{"compound": "CaAs2O6", "space_group": "P-31m", "method": "DFT-r2SCAN", "in-plane (ab) hole effective mass [mₑ]": 8.3, "c-axis hole effective mass [mₑ]": 3.8}
{"compound": "trigonal LiCdSbF6", "space_group": "P312, no. 149", "method": "DFT-r2SCAN", "in-plane (ab) hole effective mass [mₑ]": 1.5, "c-axis hole effective mass [mₑ]": 1.2}
{"compound": "orthorhombic Ba2BiScTi2O9", "space_group": "Cmmm, no. 65", "method": "DFT-r2SCAN", "c-axis hole effective mass [mₑ]": 1.9, "m*h,b [mₑ]": 2.0, "effective mass of holes in the a direction [mₑ]": 2.0}
{"compound": "triclinic C12H16CdN2O10", "space_group": "P-1, no. 2", "method": "r2SCAN+rVV10", "effective hole mass along a direction 14 degrees from the crystallographic b axis [mₑ]": 2.3, "m* of holes at 13° from the a-axis [mₑ]": 11}
{"compound": "trigonal FePaMoO6", "space_group": "P-31c, no. 163", "method": "r2SCAN+U", "in-plane (ab) hole effective mass [mₑ]": 1.9, "c-axis hole effective mass [mₑ]": 1.2}
{"compound": "rhombohedral SrMg3Br8", "space_group": "R-3m, no. 166", "method": "r2SCAN+rVV10", "in-plane (ab) hole effective mass [mₑ]": 3.8, "c-axis hole effective mass [mₑ]": 0.67}
{"compound": "Ag3ReCl2F6", "space_group": "C2/m", "method": "DFT-r2SCAN", "effective mass of holes in the a direction [mₑ]": 2.2, "m*h,b [mₑ]": 2.9}
{"compound": "GeSi3O8", "space_group": "P3221", "method": "DFT-r2SCAN", "in-plane (ab) hole effective mass [mₑ]": 28, "c-axis hole effective mass [mₑ]": 5.3}
{"compound": "orthorhombic Rb2WF8", "space_group": "Imm2, no. 44", "method": "DFT-r2SCAN", "c-axis hole effective mass [mₑ]": 27, "m*h,b [mₑ]": 46}
{"compound": "tetragonal BaLa2S4", "space_group": "I-42d, no. 122", "method": "r2SCAN+rVV10", "in-plane (ab) hole effective mass [mₑ]": 0.87, "c-axis hole effective mass [mₑ]": 4.6}
{"compound": "tetragonal TlInPo2", "space_group": "I4/mcm, no. 140", "method": "r2SCAN+rVV10", "in-plane (ab) hole effective mass [mₑ]": 0.27, "c-axis hole effective mass [mₑ]": 1.2}
{"compound": "rhombohedral Na2ScReO6", "space_group": "R-3, no. 148", "method": "DFT-r2SCAN", "in-plane (ab) hole effective mass [mₑ]": 4.6, "c-axis hole effective mass [mₑ]": 4.5}
{"compound": "rhombohedral Ba2TiO3(TeO3)", "space_group": "R3, no. 146", "method": "DFT-r2SCAN", "in-plane (ab) hole effective mass [mₑ]": 0.91, "c-axis hole effective mass [mₑ]": 0.86}
{"compound": "rhombohedral PbAc2Br2", "space_group": "R-3m, no. 166", "method": "r2SCAN+rVV10", "in-plane (ab) hole effective mass [mₑ]": 0.99, "c-axis hole effective mass [mₑ]": 11}
{"compound": "trigonal Dy2CF2", "space_group": "P-3m1, no. 164", "method": "DFT-r2SCAN", "in-plane (ab) hole effective mass [mₑ]": 1.6, "c-axis hole effective mass [mₑ]": 15}
{"compound": "monoclinic Ba2SiTe2S2", "space_group": "P21/m, no. 11", "method": "r2SCAN+rVV10", "m*h,b [mₑ]": 0.34, "effective mass of holes at 5° to the c-axis [mₑ]": 1.2, "hole eff. mass (5° from bc-plane normal) [mₑ]": 2.1}
{"compound": "NH4PH2Se2", "space_group": "Cmme", "method": "r2SCAN+rVV10", "m*h,b [mₑ]": 0.29, "c-axis hole effective mass [mₑ]": 0.59, "effective mass of holes in the a direction [mₑ]": 16}
{"compound": "trigonal CoPd2O6", "space_group": "P-31m, no. 162", "method": "r2SCAN+U+rVV10", "in-plane (ab) hole effective mass [mₑ]": 2.5, "c-axis hole effective mass [mₑ]": 5.9}
{"compound": "monoclinic C10H10N4O", "space_group": "Cc, no. 9", "method": "r2SCAN+rVV10", "hole eff. mass (2° from [10−1]) [mₑ]": 1.5, "hole eff. mass (22° from bc-plane normal) [mₑ]": 47}
{"compound": "CsRbCdCl4", "space_group": "I4mm", "method": "r2SCAN+rVV10", "in-plane (ab) hole effective mass [mₑ]": 1.2, "c-axis hole effective mass [mₑ]": 20}
{"compound": "tetragonal AgCl2F2", "space_group": "P4/mbm, no. 127", "method": "r2SCAN+rVV10", "in-plane (ab) hole effective mass [mₑ]": 0.74, "c-axis hole effective mass [mₑ]": 15}
{"compound": "La2GaAlO6", "space_group": "C2/m", "method": "DFT-r2SCAN", "m*h,b [mₑ]": 1.3, "hole eff. mass (2° from bc-plane normal) [mₑ]": 1.8, "effective mass of holes at 2° to the c-axis [mₑ]": 2.2}
{"compound": "monoclinic K2RuCl4F2", "space_group": "C2/m, no. 12", "method": "DFT-r2SCAN", "m*h,b [mₑ]": 1.6}
{"compound": "LaGaSe2", "space_group": "Pmc21", "method": "r2SCAN+rVV10", "c-axis hole effective mass [mₑ]": 0.21, "effective mass of holes in the a direction [mₑ]": 0.79, "m*h,b [mₑ]": 0.89}